We ran DFT (r2SCAN) on InRu5Nb4 (P4/mmm) (remark: metallic, and in good metals electrons carry most of the heat) and found that its Pugh's ratio B/G is 5.77, its speed of longitudinal sound waves is 5.13 km/s, its sound velocity v_T (shear mode) is 1.92 km/s, its average sound speed v_avg is 2.18 km/s, its Debye temperature θ_D is 258 K and its minimum lattice thermal conductivity κ_min is 0.79 W m-1 K-1.

We ran DFT (r2SCAN) on PdAg6F12 (R-3) (remark: metallic, and in good metals electrons carry most of the heat) and found that its Pugh's ratio B/G is 5.50, its speed of longitudinal sound waves is 3.73 km/s, its sound velocity v_T (shear mode) is 1.43 km/s, its average sound speed v_avg is 1.62 km/s, its Debye temperature θ_D is 197 K and its minimum lattice thermal conductivity κ_min is 0.61 W m-1 K-1.